Calculated properties

Compound; Symmetry; Functional; Mean atomic volume [Å³/atom]
orthorhombic InAlB2P4; Pmm2, orthorhombic; GAM; 16.7